First-principles data

crystal	functional	work of separation [J/m²]	shortest distance across [Å]	interface dipole [eV]
orthorhombic Sr3GeO(100) on top of cubic ZrO2(110)	r2SCAN+rVV10	1.12	2.39	-0.42